First-principles data

Q: What does r²SCAN give for Fe7Pd6 (space group Pbam)?
A: The conventional cell volume (Z = 2) is 351.5 Å³.

Task: estimate the PBE+D3(BJ) result for orthorhombic iron diselenide.
Answer: conventional cell volume 96.55 Å³ and number of formula units Z 2

Q: What does r2SCAN+rVV10 give for orthorhombic Al2TiS4 (space group Pmmn, No. 59)?
A: The conventional cell volume is 1006 Å³ and the number of formula units Z is 8.

Task: estimate the r²SCAN result for orthorhombic NbMoNi6 (space group Pmm2, No. 25).
Answer: conventional cell volume (Z = 1) 94.24 Å³

Task: estimate the LDA result for alpha-titanium trichloride (space group R-3, No. 148).
Answer: conventional cell volume (hexagonal axes, Z = 6) 490.9 Å³ and volume per atom 20.45 Å³

Q: What does MACE-MPA-0 (machine-learned potential) give for Cs2Ag2SiC3 (space group Pmm2)?
A: The conventional cell volume is 268.4 Å³ and the number of formula units Z is 1.

Q: What does HISS give for tetragonal BaEu3Zn2 (space group P4mm, No. 99)?
A: The conventional cell volume (Z = 1) is 227.9 Å³.

Task: estimate the r²SCAN result for orthorhombic Nb11ReSi24 (space group C222, No. 21).
Answer: conventional cell volume 1036 Å³ and number of formula units Z 2

Q: What does r²SCAN give for tetragonal TiWB2O8 (space group I-4, No. 82)?
A: The conventional cell volume (24 atoms) is 187.2 Å³.

Q: What does PBE give for cubic LiSr4B3N6 (space group Im-3m, No. 229)?
A: The conventional cell volume (Z = 2) is 418.9 Å³.

Q: What does r2SCAN+D4 give for monoclinic Hg3Mo2O8 (space group C2/m, No. 12)?
A: The conventional cell volume (26 atoms) is 452.4 Å³ and the volume per atom is 17.40 Å³.

Q: What does MS-PBEl give for tetragonal TaMo5 (space group P4/mmm, No. 123)?
A: The conventional cell volume is 95.38 Å³, the number of formula units Z is 1 and the volume per atom is 15.90 Å³.

Task: estimate the r2SCAN+rVV10 result for monoclinic Mn2Sc2Se5 (space group C2/m, No. 12).
Answer: conventional cell volume (Z = 4) 791.6 Å³

Task: estimate the PET-OMat-S (machine-learned potential) result for tetragonal TiPd (space group P4/mmm, No. 123).
Answer: conventional cell volume (Z = 1) 31.82 Å³ and volume per atom 15.91 Å³

Task: estimate the r²SCAN result for monoclinic Rb2Na2OsO6 (space group C2/m, No. 12).
Answer: conventional cell volume (22 atoms) 357.9 Å³

Q: What does r²SCAN give for tetragonal NbNiRhGa (space group I-4m2, No. 119)?
A: The conventional cell volume (8 atoms) is 112.4 Å³ and the volume per atom is 14.05 Å³.

Task: estimate the PET-OMat-S (machine-learned potential) result for Co2As (space group Pnma).
Answer: conventional cell volume (Z = 4) 143.7 Å³ and volume per atom 11.97 Å³

Q: What does HSE06 give for AuAgInSn3 (space group Pmm2)?
A: The conventional cell volume (6 atoms) is 150.4 Å³.

Task: estimate the r2SCAN+U result for CaFe3Ti4O12 (space group Im-3).
Answer: conventional cell volume (40 atoms) 418.4 Å³

Q: What does rev-vdW-DF2 give for monoclinic CrSbBi (space group C2/m, No. 12) (remark: doubtful: it relaxed to a cell whose proportions differ from the given one's by over 8%)?
A: The conventional cell volume is 281.2 Å³ and the number of atoms in the cell is 12.

Task: estimate the rev-vdW-DF2 result for SbTeI (space group C2/m).
Answer: conventional cell volume (12 atoms) 425.6 Å³

Task: estimate the PET-OMat-S (machine-learned potential) result for Pd7Si (space group Fm-3m).
Answer: conventional cell volume 478.1 Å³, number of atoms in the cell 32 and volume per atom 14.94 Å³

Q: What does r²SCAN give for monoclinic IrGaGe (space group Cm, No. 8)?
A: The conventional cell volume (Z = 4) is 198.2 Å³.

Q: What does PBEsol give for wurtzite gallium phosphide?
A: The conventional cell volume is 80.25 Å³, the number of atoms in the cell is 4 and the volume per atom is 20.06 Å³.

Q: What does HSE06+D3 give for trigonal Mg2Ga2S5 (space group P-3m1, No. 164)?
A: The conventional cell volume (Z = 1) is 180.2 Å³.

Task: estimate the PET-OMAD-S (machine-learned potential) result for rhombohedral Sc4Zn3Al (space group R-3m, No. 166).
Answer: conventional cell volume (hexagonal axes, 24 atoms) 437.4 Å³ and volume per atom 18.23 Å³

Q: What does PET-MAD-S 1.6 (machine-learned potential) give for orthorhombic Nb6CN5 (space group Amm2, No. 38)?
A: The conventional cell volume (24 atoms) is 279.4 Å³.

Q: What does HSE06 give for Hf5Zr7N16 (space group Amm2)?
A: The conventional cell volume is 672.0 Å³ and the number of formula units Z is 2.

Q: What does LDA give for orthorhombic In2AlAs2Sb (space group Imm2, No. 44)?
A: The conventional cell volume (12 atoms) is 332.9 Å³.

Q: What does HSE06 give for orthorhombic BaIrGe3 (space group Fmm2, No. 42)?
A: The conventional cell volume (20 atoms) is 421.8 Å³ and the volume per atom is 21.09 Å³.

Q: What does PBEsol+U give for hexagonal CeIr (space group P63/mmc, No. 194)?
A: The conventional cell volume is 89.61 Å³ and the number of formula units Z is 2.

Q: What does PBEsol give for tetragonal RbNa4CuO2Se (space group P4/mmm, No. 123)?
A: The conventional cell volume is 194.4 Å³ and the number of formula units Z is 1.